Calculated properties

Task: estimate the r²SCAN result for Sr4GaRuO8 (space group Cmmm).
Answer: magnetic moment 0.00 μB/formula unit

Task: estimate the r²SCAN result for MnFe$_2$Ni$_3$ (space group P4/mmm, tetragonal) (remark: another spin order may be lower).
Answer: magnetic moment 12.17 μB/formula unit

Task: estimate the r²SCAN result for ScTa3N6 (space group C2/m).
Answer: magnetic moment 0.00 μB/formula unit

Task: estimate the r²SCAN result for YZrONS (space group P3m1, trigonal).
Answer: magnetic moment 0.00 μB/formula unit

Q: What does r2SCAN+rVV10 give for AuSb$_4$P$_5$ (space group P2$_1$, monoclinic)?
A: The magnetic moment is 0.00 μB/formula unit.

Task: estimate the r²SCAN result for Hf$_2$CrPd$_9$ (space group P4/mmm, tetragonal).
Answer: magnetic moment 0.00 μB/formula unit

Q: What does r²SCAN give for W$_2$ReOs$_4$BeB$_2$ (space group P4/mbm, tetragonal)?
A: The magnetic moment is 0.00 μB/formula unit.

Task: estimate the HSEsol result for CF-type CaAl$_2$O$_4$.
Answer: magnetic moment 0.00 μB/formula unit

Q: What does r²SCAN give for NaPd$_2$In$_4$ (space group P4/mmm, tetragonal)?
A: The magnetic moment is 0.00 μB/formula unit.

Task: estimate the r²SCAN result for Nb$_7$B$_4$C$_4$ (space group Immm, orthorhombic).
Answer: magnetic moment 0.00 μB/formula unit

Q: What does HSE give for MnScSb2 (space group P-3m1)?
A: The magnetic moment is 4.12 μB/formula unit.

Q: What does PBE+U give for Eu$_2$Rh$_5$Si$_4$ (space group Fmmm, orthorhombic) (remark: another spin order may be lower)?
A: The magnetic moment is 14.18 μB/formula unit.

Task: estimate the r²SCAN result for Ca$_2$SiO$_4$ (space group I$\bar{4}$2d, tetragonal).
Answer: magnetic moment 0.00 μB/formula unit

Task: estimate the r²SCAN result for Cs$_4$IrO$_4$ (space group C2/m, monoclinic) (remark: other calculations of this phase find no net moment).
Answer: magnetic moment 3.00 μB/formula unit

Q: What does r2SCAN+U give for lambda-CoO$_2$?
A: The magnetic moment is 0.00 μB/formula unit.

Task: estimate the HSEsol result for Mg$_{45}$Cd$_3$N$_{32}$ (space group R3, rhombohedral).
Answer: magnetic moment 0.00 μB/formula unit

Task: estimate the r2SCAN+rVV10 result for Ti$_6$RuCu$_3$ (space group P4/mmm, tetragonal).
Answer: magnetic moment 0.00 μB/formula unit

Q: What does r2SCAN+rVV10 give for HfGeSe$_3$ (space group Pnma, orthorhombic)?
A: The magnetic moment is 0.00 μB/formula unit.

Task: estimate the r²SCAN result for LaPd$_2$Hg$_3$ (space group P6/mmm, hexagonal).
Answer: magnetic moment 0.00 μB/formula unit

Task: estimate the DFT-LDA result for Mn$_3$Co$_4$Ge$_2$ (space group P$\bar{3}$m1, trigonal) (remark: another spin order may be lower).
Answer: magnetic moment 12.08 μB/formula unit

Task: estimate the r2SCAN+rVV10 result for ZnAlAsSe (space group Pmn2$_1$, orthorhombic).
Answer: magnetic moment 0.00 μB/formula unit

Task: estimate the r2SCANh result for Ga$_{16}$BiAs$_{15}$ (space group P3m1, trigonal).
Answer: magnetic moment 0.00 μB/formula unit

Q: What does HSE give for TiAlBrCl$_5$ (space group P1, triclinic) (remark: another spin order may be lower)?
A: The magnetic moment is 1.00 μB/formula unit.

Q: What does r²SCAN give for Ni$_2$Sb$_2$Te (space group P6$_3$mc, hexagonal)?
A: The magnetic moment is 0.00 μB/formula unit.

Task: estimate the GGA-PBEsol result for Cr$_3$Fe$_7$Ni$_2$Pd$_2$ (space group P4mm, tetragonal) (remark: doubtful; another spin order may be lower).
Answer: magnetic moment 12.00 μB/formula unit

Task: estimate the r²SCAN result for CrFeAs (space group P$\bar{6}$2m, hexagonal).
Answer: magnetic moment 1.14 μB/formula unit

Q: What does r²SCAN give for gadolinium orthoferrite perovskite (remark: in its own antiferromagnetic order)?
A: The magnetic moment is 0.00 μB/formula unit.

Task: estimate the r2SCAN+rVV10 result for CuHg$_2$InSe$_4$ (space group Cm, monoclinic).
Answer: magnetic moment 0.00 μB/formula unit

Q: What does r²SCAN give for CaCo2P2 (space group I4/mmm)?
A: The magnetic moment is 1.41 μB/formula unit.

Q: What does DFT-LDA give for TiFePt$_2$ (space group Fmmm, orthorhombic) (remark: another spin order may be lower)?
A: The magnetic moment is 2.36 μB/formula unit.

Q: What does r2SCAN+rVV10 give for Cs$_2$GeSbAs (space group P$\bar{1}$, triclinic)?
A: The magnetic moment is 0.00 μB/formula unit.

Q: What does DFT-LDA give for Ba$_2$RuNbO$_6$ (space group P4/mmm, tetragonal) (remark: another spin order may be lower)?
A: The magnetic moment is 0.64 μB/formula unit.